DFT results

monoclinic Pd-Mn compound Pd3Mn7 (space group C2/m, monoclinic) | DFT-r2SCAN (remark: doubtful: it relaxed to a cell whose proportions differ from the given one's by over 8%) | unit-cell volume 308.1 Å³ | number of atoms in the cell 20
rock-salt RbBr (space group Fm-3m) | PET-MAD-S 1.6 (machine-learned potential) | unit-cell volume 334.0 Å³ | number of formula units Z 4
W5FeB18 (space group P3m1) | DFT-r2SCAN | unit-cell volume (Z = 1) 216.0 Å³
rhombohedral Mn-Co compound MnCo4 (space group R-3m, rhombohedral) | DFT-r2SCAN | unit-cell volume (hexagonal axes, Z = 3) 171.2 Å³